Calculated properties

According to PBEsol, Ni6Ga2Cd (C2/m) has a cell volume per atom of 12.0 Å3/atom.
At the r²SCAN+rVV10 level, Be2(BO3)(OH)·H2O (P1) shows a hole density-of-states effective mass of 6.2 m_e, an effective valence band density of states (300 K) of 3.9e+20 cm^-3 and an energy separation between the two highest valence bands of 0.26 eV.
At the r²SCAN level, Mg8Al3 (P-1) shows a ⟨q_Bader⟩(Mg) of 1.35 e and a ⟨q_Bader⟩(Al) of -3.61 e.
According to r²SCAN, ZnGa2Al (P4/mmm) has a ħω_p (intraband, unscreened) of 11.94 eV, a minimum unscreened plasma energy over polarizations of 11.52 eV, a first (lowest) plasmon energy of 14.27 eV, a −ε′/ε″ (633 nm) of 2.2, a solar absorptance of an opaque sample of 9 % and a fraction of daylight transmitted by a 10-nm-thick film of 8 %.
At the r²SCAN with spin–orbit coupling level, holes in Sr3Al2As4 (C2/c) shows a Seebeck coefficient (1e+18 cm⁻³ doping, 300 K) of 396 uV/K, a Seebeck coefficient (1e+19 cm⁻³ doping, 300 K) of 208 uV/K, a Seebeck coefficient (1e+20 cm⁻³ doping, 300 K) of 72 uV/K and a Seebeck coefficient (1e+21 cm⁻³ doping, 300 K) of 14 uV/K.
At the r²SCAN level, BaSrSiO4 (P212121) (remark: signs depend on the cell's orientation) shows a piezoelectric charge constant (d14) of -2.8 pC/N, a piezoelectric charge constant (d25) of -0.9 pC/N and a piezoelectric charge constant (d36) of -0.8 pC/N.
At the r²SCAN+rVV10 level, LaAgTeS (R-3m) (remark: has imaginary modes) shows a phonon ω_min (imaginary modes negative) of -13 cm⁻¹, a frequency of the highest phonon mode of 290 cm⁻¹ and a highest LO phonon frequency at Γ of 282 cm⁻¹.
At the r²SCAN level, CaLaPt2 (Amm2) shows a mean imaginary dielectric constant ε₂ due to interband transitions at wavelengths of 800 to 2500 nm of 17.
At the r²SCAN+rVV10 level, Y4AuTeSe2 (P2/m) shows an elastic tensor component C11 of 111 GPa, an elastic tensor component C12 of 39.6 GPa, an elastic tensor component C13 of 58.4 GPa, an elastic tensor component C22 of 122 GPa, an elastic tensor component C23 of 59.5 GPa and an elastic tensor component C33 of 104 GPa.
At the r²SCAN+U level, NaMn2Sb3O6 (C2/m) shows a cell volume per atom of 14.2 Å3/atom.
At the r²SCAN+rVV10 level, TmI3 (Cmcm) (remark: 4f levels left out) shows a computed energy gap of 2.26 eV.
According to r²SCAN+rVV10, NH4ScF4 (Pnma) has a nitrogen 2p occupation number per atom of 4.2, an occupied N 2p band center relative to the valence band maximum of -4.97 eV, a hydrogen 1s occupation number per atom of 0.4, an occupied H 1s band center relative to the valence band maximum of -5.01 eV, a scandium 3d occupation number per atom of 1.0 and an occupied Sc 3d band center relative to the valence band maximum of -1.97 eV.
According to PET-MAD-S 1.6 (machine-learned potential), InGaY2N4 (R3m) has a wavenumber of the lowest-lying optical phonon at the Brillouin zone centre (negative if imaginary) of 50.06 cm⁻¹.
At the r²SCAN level, Sc2IrGa6 (Cmmm) shows a scandium 3d occupation number per atom of 1.9, a DOS-weighted average of E − EF over occupied Sc 3d states of -1.97 eV, an iridium 5d occupation number per atom of 8.1, a DOS-weighted average of E − EF over occupied Ir 5d states of -3.22 eV, a gallium 4s occupation number per atom of 1.0 and a DOS-weighted average of E − EF over occupied Ga 4s states of -7.22 eV.
At the r²SCAN with spin–orbit coupling level, negative charge carriers (e⁻) in SrSnF4 (P4/nmm) shows a Seebeck coefficient (1e+18 cm⁻³ doping, 300 K) of -577 uV/K, a Seebeck coefficient (1e+19 cm⁻³ doping, 300 K) of -379 uV/K, a Seebeck coefficient (1e+20 cm⁻³ doping, 300 K) of -182 uV/K and a Seebeck coefficient (1e+21 cm⁻³ doping, 300 K) of -31 uV/K.
At the r²SCAN level, GdCoSi (P4/nmm) (remark: metallic, and in good metals electrons carry most of the heat) shows a Pugh ratio (K/G) of 1.43, a longitudinal sound velocity of 4.80 km s⁻¹, a transverse wave speed cT of 2.89 km s⁻¹, a mean sound velocity vm of 3.19 km s⁻¹, a characteristic Debye temperature Θ of 366 K and a minimum lattice thermal conductivity κ_min of 0.87 W/m·K.
At the HSEsol level, SrO2 (Cmcm) (+0.75% uniaxial strain along [001]) shows a computed energy gap of 4.34 eV.
At the r²SCAN level, LaNiRhSnSb (P4/nmm) shows an electric field gradient Vzz at La of -1.18 ×10²¹ V/m², an EFG asymmetry (La) of 0.00, an abs(CQ) for La of 5.86 MHz, a highest-frequency La NQR line of 1.26 MHz, an electric field gradient Vzz at Ni of -0.96 ×10²¹ V/m² and an EFG asymmetry (Ni) of 0.00.
According to r²SCAN, Hf3Zr2Ni2 (C2/m) has a bulk modulus B of 124 GPa.
According to r²SCAN, GdScGe (I4/mmm) has a d ln M/d ln V of 0.02 and a bulk modulus B of 74.2 GPa.
According to HSE06 with spin–orbit coupling, holes in BaLaAgTe2S (Cmcm) has a (S²σ/τ)_max at room temperature of 8.7 ×10¹⁰ W/(m K² s), a (S²σ/τ)_max at T = 600 K of 19 ×10¹⁰ W/(m K² s) and a (S²σ/τ)_max at T = 900 K of 30 ×10¹⁰ W/(m K² s).
According to r²SCAN, BaAg2SiS4 (I222) has an energy separation between the two highest valence bands of 1.38 eV.
At the HSE06 level, the Br_Se defect in chalcopyrite AgAlSe2 (remark: further charges may be stable) shows a donor level (1+/0) above Ev of 2.27 eV and a donor ionization energy (1+/0) of 0.03 eV.
According to r²SCAN with spin–orbit coupling, Be2Si2As3P (C2) has an intrinsic thermopower along the second most conductive direction at 600 K of -51 uV/K, an intrinsic thermopower along the second most conductive direction at 900 K of 57 uV/K, an undoped Seebeck coefficient along the third-best conducting direction at 600 K of 172 uV/K and an undoped Seebeck coefficient along the third-best conducting direction at 900 K of -41 uV/K.